Computed values

At the WC level, Cs3KF4 (Pm-3m) (remark: doubtful: it includes the strain energy of another functional's geometry) shows an energy of mixing from CsF and KF in the Fm-3m structure of 30.98 meV/atom.